Simulation summary

Cr2TiTe2Se2 (space group Cm) by GGA-PBEsol -> cell volume V (Z = 2) 293.4 Å³
ZnVO3 (space group Cmcm) by r2SCAN+D3(BJ)-ATM -> volume of the conventional unit cell (20 atoms) 276.5 Å³
sulvanite Cu3VS4 (space group P-43m) by r²SCAN -> unit-cell volume (Z = 1) 155.3 Å³
In2AlN2 (space group R-3m) by r²SCAN -> volume of the conventional unit cell (hexagonal axes, 30 atoms) 478.5 Å³
AlGa3O6 (space group Cm) by PET-MAD-S 1.6+D3(BJ) (machine-learned potential) -> cell volume 201.9 Å³, number of atoms in the cell 20
Ba4SrAu3 (space group Cc) by r²SCAN -> unit-cell volume 1432 Å³, number of formula units Z 4
LiBCl4 (space group P-42c) by r2SCAN+rVV10 -> cell volume V 269.2 Å³, number of formula units Z 2
InGaS3 (space group Cc) by GGA-PBEsol -> unit cell volume (20 atoms) 475.7 Å³
SrGeS2 (space group P4/mmm) by M06-SX -> cell volume V 97.70 Å³, number of formula units Z 1, volume per atom 24.42 Å³
Bi2ScSbS3Te3 (space group Cm) by optB88-vdW -> cell volume V (20 atoms) 600.6 Å³
Na2SiO3 (space group Cmc21) by PET-OMAD-S (machine-learned potential) -> unit cell volume 311.2 Å³, number of atoms in the cell 24, volume per atom 12.96 Å³
BiF5 (space group I4/m) by SevenNet-0+D3(BJ) (machine-learned potential) -> unit cell volume (12 atoms) 190.9 Å³
Mg3HfTaN5 (space group P-1) by HSEsol -> unit cell volume 209.2 Å³, number of formula units Z 2
BaAu2O2 (space group I41/amd) by r²SCAN -> unit cell volume 382.8 Å³, number of atoms in the cell 20
Sr2SnPbO6 (space group Fm-3m) by MACE-MPA-0+D3(BJ) (machine-learned potential) -> unit cell volume 582.9 Å³, number of formula units Z 4, volume per atom 14.57 Å³
Ru2PtNi (space group P2/m) by optB88-vdW -> unit cell volume (Z = 1) 54.94 Å³, volume per atom 13.73 Å³
PtNiGeSi (space group Pmn21) by GGA-PBEsol -> unit cell volume 112.7 Å³, number of atoms in the cell 8, volume per atom 14.09 Å³
TaTiPd2 (space group P4mm) by GGA-PBEsol -> unit cell volume 62.59 Å³, number of atoms in the cell 4
Co2Be3 (space group R-3m) by r²SCAN -> cell volume V (hexagonal axes, 15 atoms) 129.5 Å³
B5O6Br3 (space group R-3c) by HSE -> unit-cell volume (hexagonal axes, Z = 6) 1584 Å³, volume per atom 18.86 Å³
MgTi2C (space group R-3m) by GGA-PBEsol -> unit cell volume (hexagonal axes, Z = 3) 180.4 Å³
CaZn2P2 (space group P-3m1) by PET-OMAD-S (machine-learned potential) -> cell volume V (Z = 1) 92.51 Å³, volume per atom 18.50 Å³
La2Si2O7 (space group C2/m) by GGA-PBEsol -> conventional cell volume 320.1 Å³, number of atoms in the cell 22
SrCa5Ir2O12 (space group P1) by r²SCAN -> volume of the conventional unit cell 286.0 Å³, number of atoms in the cell 20